Calculated properties

## (001)-oriented Ga2CuAsTe2 surface (space group I-4m2), half a plane of Cu termination above Te
r2SCAN+rVV10 results
shift of the outer Cu atoms toward the vacuum, relative to the slab midplane: -1.21 Å